Simulation summary

Task: estimate the r2SCAN result for W3Pt [Pm-3n].
Answer: conventional cell volume (8 atoms) 125.5 Å³

Task: estimate the rev-vdW-DF2 result for MnPtSeS$_3$ [Cm].
Answer: conventional cell volume (12 atoms) 221.2 Å³

Q: What does PBEsol give for Ta$_5$As$_4$Se [P$\bar{6}$m2]?
A: The cell volume is 170.3 Å³ and the number of atoms in the cell is 10.

Q: What does MACE-MPA-0 (machine-learned potential) give for Pd$_4$In [Imma]?
A: The unit cell volume (Z = 4) is 331.2 Å³ and the volume per atom is 16.56 Å³.

Task: estimate the r2SCAN result for ilmenite FeTiO3 [R-3].
Answer: cell volume (hexagonal axes) 307.8 Å³ and number of formula units Z 6

Task: estimate the PBEsol result for cubic bismuth tetroxide.
Answer: volume of the unit cell (12 atoms) 161.7 Å³

Task: estimate the SevenNet-0 (machine-learned potential) result for VAg$_5$ [P2/m].
Answer: conventional cell volume (Z = 1) 104.5 Å³

Q: What does PBEsol give for HfNb$_2$TiO$_8$ [Pmm2]?
A: The unit cell volume is 123.6 Å³ and the number of atoms in the cell is 12.

Q: What does SOGGA give for ScB$_2$YN$_4$ [Pmm2]?
A: The volume of the conventional unit cell is 81.01 Å³ and the number of atoms in the cell is 8.

Task: estimate the r2SCAN result for Ba(AsF$_6$)F [P$\bar{1}$].
Answer: volume of the unit cell 252.7 Å³ and number of formula units Z 2

Q: What does rigid-ion Morse (force field) give for hexagonal delafossite ScCuO$_2$?
A: The volume of the unit cell is 101.8 Å³, the number of atoms in the cell is 8 and the volume per atom is 12.72 Å³.

Task: estimate the LDA result for Sc2ZnGeN4 [I-4].
Answer: cell volume V 198.0 Å³ and number of atoms in the cell 16

Q: What does rVV10 give for SiCl3 [R-3]?
A: The volume of the unit cell (hexagonal axes) is 672.3 Å³ and the number of formula units Z is 6.

Task: estimate the vdW-DF-cx result for RaPb$_2$Cl$_6$ [P321].
Answer: unit-cell volume 254.0 Å³, number of atoms in the cell 9 and volume per atom 28.22 Å³

Q: What does LDA give for Pb$_2$CGe [P$\bar{6}$m2]?
A: The cell volume V is 94.81 Å³ and the number of formula units Z is 1.

Q: What does r2SCAN+rVV10 give for Zr$_2$CTe$_2$ [P$\bar{3}$m1]?
A: The conventional cell volume (Z = 1) is 110.1 Å³.